Computed values

[r²SCAN] Gd2Si (space group I4/mcm): cell volume (12 atoms) = 311.2 Å³
[GGA-PBEsol] rock-salt titanium monocarbide (space group Fm-3m): cell volume V (Z = 4) = 79.21 Å³
[r²SCAN] potassium disilicate (space group P2_1/c): unit cell volume (Z = 4) = 586.1 Å³, volume per atom = 16.28 Å³
[GGA-PBEsol] CaAgAsO4 (space group I-4): conventional cell volume = 246.2 Å³, number of formula units Z = 2
[r²SCAN+U] MgNb4VO12 (space group P1): conventional cell volume = 217.6 Å³, number of formula units Z = 1
[BEEF-vdW] Ca2ZnO3 (space group P-3m1): conventional cell volume (Z = 1) = 77.30 Å³
[r²SCAN] AlGaAsSb (space group Pm): cell volume V = 207.7 Å³, number of formula units Z = 2
[r²SCAN] GeP2 (space group C2/m): unit-cell volume (Z = 16) = 1090 Å³, volume per atom = 22.71 Å³
[r²SCAN] La2O2(O2) (space group C2/m): volume of the conventional unit cell = 186.1 Å³, number of atoms in the cell = 12
[r²SCAN] Zn2Sn2Sb3As (space group C2): volume of the unit cell = 479.0 Å³, number of formula units Z = 2
[GGA-PBE] WMoC2 (space group P63/mmc): unit cell volume = 84.32 Å³, number of atoms in the cell = 8
[SevenNet-l3i5 (machine-learned potential)] CoNiSi (space group P6_3/mmc): cell volume (Z = 2) = 65.12 Å³
[GGA-PBEsol] CeRhCd2In3 (space group P-4m2): unit cell volume (7 atoms) = 158.3 Å³, volume per atom = 22.62 Å³
[TM] Cd6TiO8 (space group Fm-3m): unit cell volume (Z = 4) = 814.5 Å³, volume per atom = 13.57 Å³
[r²SCAN] RbZn4P2As (space group P4/mmm): unit cell volume = 170.4 Å³, number of formula units Z = 1
[GGA-PBEsol] Zn2Al3 (space group C2/m): cell volume = 155.4 Å³, number of atoms in the cell = 10
[r²SCAN] PZT 75/25 (space group I4mm): cell volume = 568.4 Å³, number of atoms in the cell = 40
[MS2] Y6AsPSb4 (space group Cmmm): conventional cell volume (24 atoms) = 656.0 Å³
[r²SCAN] NiCu3 (space group Pm-3m): unit cell volume = 44.64 Å³, number of atoms in the cell = 4
[r²SCAN+U] MnV4O5 (space group Cmc2_1): unit-cell volume = 409.2 Å³, number of atoms in the cell = 40, volume per atom = 10.23 Å³
[PET-OMat-S (machine-learned potential)] PdMnSi (space group P-62m): cell volume V (Z = 3) = 122.1 Å³
[EAM (force field)] FePtNi (space group P3m1): unit cell volume (3 atoms) = 36.41 Å³
[r²SCAN] strontium pyroarsenate (space group C2/m): unit cell volume (22 atoms) = 357.1 Å³, volume per atom = 16.23 Å³
[r²SCAN] Ca2OF2 (space group Cmmm): cell volume (10 atoms) = 143.6 Å³, volume per atom = 14.36 Å³
[r²SCAN] CsK3Cl2I2 (space group I4/mmm): cell volume V = 672.7 Å³, number of atoms in the cell = 16
[GGA-PBE] Ba3Cu2As4 (space group C2/m): unit cell volume = 506.9 Å³, number of atoms in the cell = 18
[PBE+U] CuMnF4 (space group Cmmm): cell volume (Z = 2) = 151.4 Å³
[r²SCAN] Nb3Ni8Pd (space group I4/mmm): unit cell volume (24 atoms) = 298.8 Å³
[r²SCAN] MoOs3 (space group P6_3/mmc): volume of the unit cell = 115.0 Å³, number of atoms in the cell = 8, volume per atom = 14.37 Å³
[AM05] Ti4PtAg (space group P4/mmm): conventional cell volume (Z = 1) = 97.41 Å³, volume per atom = 16.24 Å³
[PBE+D3(BJ)] NbWS3Se (space group P3m1): unit cell volume = 111.7 Å³, number of atoms in the cell = 6
[r²SCAN] MgZn5Sc3As6 (space group R3): unit cell volume (hexagonal axes, 45 atoms) = 863.5 Å³